DFT results

At the r²SCAN+rVV10 level, P63/mmc Mg(0001) on P63/mmc CaIn2P2(0001) (remark: this method failed a lab check: work of separation) shows an ideal work of separation (W_sep) of 1.45 J m⁻².

According to r²SCAN+rVV10, Fm-3m YSb(100) on I-4 BAsO4(100) (remark: this method failed a lab check: work of separation) has an ideal work of separation (W_sep) of 0.45 J m⁻².

According to r²SCAN+rVV10, P-3m1 SnS2(0001) on Fdd2 PdF4(110) has an ideal work of separation (W_sep) of 0.295 J m⁻², a minimum atom–atom distance between film and substrate of 2.69 Å and a dipole-induced potential shift at the interface of -2.15 eV.

At the r²SCAN+rVV10 level, Fm-3m NaF(100) deposited on Fm-3m HfO2(111) shows an ideal work of separation (W_sep) of 0.642 J m⁻², a minimum atom–atom distance between film and substrate of 2.11 Å and a dipole-induced potential shift at the interface of -2.00 eV.

According to r²SCAN+rVV10, Fm-3m NaBr(100) on Pm-3m CsBr(110) has an ideal work of separation (W_sep) of 0.286 J m⁻², a minimum atom–atom distance between film and substrate of 3.11 Å and a dipole-induced potential shift at the interface of 0.898 eV.

According to r²SCAN+rVV10, P4/mmm TiAlN2(001) [rock salt (100)] deposited on P2_1/c As2S3(010) (remark: this method failed a lab check: work of separation) has an ideal work of separation (W_sep) of 1.56 J m⁻².

At the r²SCAN+rVV10 level, R-3m PtCoO2(01-12) deposited on P-3m1 MgCl2(0001) (remark: this method failed a lab check: work of separation) shows an ideal work of separation (W_sep) of 0.330 J m⁻².

According to r²SCAN+rVV10, I4/mcm TiSb2(112) on Im-3m V(111) has an ideal work of separation (W_sep) of 3.61 J m⁻², a minimum atom–atom distance between film and substrate of 2.61 Å and a junction contact potential of 0.546 eV.

At the r²SCAN+rVV10 level, Fm-3m NbC(100) deposited on Fm-3m YH2(111) shows an ideal work of separation (W_sep) of 2.02 J m⁻², a minimum atom–atom distance between film and substrate of 2.05 Å and a junction contact potential of 0.83 eV.

According to r²SCAN+rVV10, the Mo(110)–Ta-terminated TaN(10−12) (tungsten carbide structure) interface has a separation work of 4.57 J m⁻², a work of adhesion (lesser of the work of separation and twice the metal surface energy) of 4.57 J m⁻², a contact angle (CA) of 69 degrees and an interlayer distance at the interface of 2.08 Å.

According to r²SCAN+rVV10, P3_121 AlPO4(10-10) deposited on R3m InGaZnO4(11-20) has an ideal work of separation (W_sep) of 1.03 J m⁻², a minimum atom–atom distance between film and substrate of 1.75 Å and a dipole-induced potential shift at the interface of 2.48 eV.

According to r²SCAN+rVV10, P-6m2 WC(10-10) deposited on I4/mmm WSi2(001) has an ideal work of separation (W_sep) of 3.63 J m⁻², a minimum atom–atom distance between film and substrate of 1.83 Å and a junction contact potential of 0.836 eV.